Calculated properties

Formula; Space group; Method; Result
GaCo2AgF8; C2/m; r²SCAN+U; "electron mass (along b) 0.48 m_e; electron mass (at 3° from the normal to the ab plane) 0.50 m_e; electron mass (at 3° from a) 0.53 m_e"
Cr3GaMn2S8; R-3m; r2SCAN; "electron mass (in the ab plane) 0.54 m_e; electron mass (along c) 0.72 m_e"
PuNaRbO3; P2_1/m; r2SCAN; electron mass (along b) 16 m_e
Gd2GeAt2; R-3m; r²SCAN+rVV10; "electron mass (in the ab plane) 0.32 m_e; electron mass (along c) 12 m_e"
Dion–Jacobson Ta2LaCsO7; -; r2SCAN; electron mass (in the ab plane) 0.38 m_e
NpKCsO4; I4mm; r2SCAN; electron mass (in the ab plane) 1.5 m_e
TlFePaO5; P-1; r²SCAN+U; "electron mass (at 22° from [111]) 0.99 m_e; electron mass (at 8° from [1−11]) 3.1 m_e; electron mass (at 22° from [10−1]) 4.3 m_e"
C24H34CoN2O10; P-1; r²SCAN+rVV10; electron mass (at 2° from [011]) 10 m_e